Task: estimate the r2SCAN result for amorphous Co58B28W9Ta5 (remark: a learned potential made the glass).
Answer: density 10.40 g/cm³, mean coordination 11.8, mean bond length 2.416 Å and formation energy -0.00305 eV/atom

Task: estimate the r2SCAN result for ScAl(BO3)2 (space group R-3).
Answer: energy above hull 2 meV/atom, cohesive energy 6.82 eV/atom and density 3.53 g/cm³

Q: What does r2SCAN+rVV10 with HSE06 band edges give for the Te_S defect in Ga2TeS2 (space group Cc) (at (0.03, 0.41, 0.11), Wyckoff 4a)?
A: The zero phonon line (hole capture at charge -2) is 2.19 eV, the relaxation energy (hole capture at charge -2) is 0.35 eV, the mean phonon energy (hole capture at charge -2) is 23 meV, the lower bound on the Huang Rhys factor (hole capture at charge -2) is 15.6, the classical barrier to nonradiative capture (hole capture at charge -2) is 2.41 eV and the emission peak if radiative (hole capture at charge -2) is 1.84 eV.

Q: What does r2SCAN give for In4Rh2YCa (space group Amm2)?
A: The states at the Fermi level is 0.48 per eV per atom.

Task: estimate the r2SCAN result for GaAuAgMg2 (space group P2_1/m).
Answer: states at the Fermi level 0.28 per eV per atom

Q: What does HSE06 give for Pd12Cr (space group Im-3) (remark: not the ground state)?
A: The net magnetic moment is 0.0 μB per atom.

Q: What does r2SCAN+D3(BJ) give for CsVOBrCl3 (space group P1) (-2% biaxial strain in the (100) plane)?
A: The computed smallest direct gap is 1.109 eV.

Task: estimate the r2SCAN result for CuSr2GeSi2 (space group Fmmm).
Answer: permittivity at 633 nm (ε1) 12 and permittivity at 633 nm (ε2) 13

Task: estimate the r2SCAN result for the (100) surface of SiO2 (space group Ibam).
Answer: surface energy 1.4 J/m²
Experiment gives SiO2 (amorphous) a mean surface energy of 0.259 J/m² (296 K, heat of solution).

Task: estimate the r2SCAN result for AuV4C2S (space group P-6m2).
Answer: interband ε2 (3 eV) 9.5 and interband ε2 (5 eV) 12

Task: estimate the r2SCAN+rVV10 result for CsAg2NbBr8 (space group P-1).
Answer: mean Bader basin volume (Cs) 39.6 Å³, mean Bader basin volume (Ag) 22.0 Å³, mean Bader basin volume (Nb) 12.3 Å³ and mean Bader basin volume (Br) 35.9 Å³

Q: What does r2SCAN give for NbBiCa2O6 (space group Cmc2_1)?
A: The largest longitudinal e is 0.08 C/m², the largest longitudinal d is 2.0 pC/N, the largest shear d is 11.2 pC/N, the size of hydrostatic d is 5.0 pC/N, the largest longitudinal g is 17.8 mV m/N and the largest thickness coupling k2 is 0.2 %.

Q: What does PET-OMAD-S (machine-learned potential) give for RbAsTe2 (space group R3m)?
A: The formation energy is -0.4 eV per atom.

Task: estimate the PBEsol result for ZrTiZnN (space group P2/m).
Answer: longitudinal speed of sound in a polycrystal 5.972 km/s, transverse speed of sound in a polycrystal 3.264 km/s and elastic Debye temperature 445.9 K

Q: What does r2SCAN+rVV10 give for Bi2CdBaKCs (space group Pmc2_1)?
A: The mean Bader charge (Cs) is 0.61 e, the mean Bader charge (K) is 0.74 e, the mean Bader charge (Ba) is 1.26 e, the mean Bader charge (Cd) is 0.06 e and the mean Bader charge (Bi) is -1.34 e.

Q: What does r2SCAN+U give for GaCuLa2O6(10-11) surface (space group R32) (remark: may be polar)?
A: The surface energy is 1.4 J/m².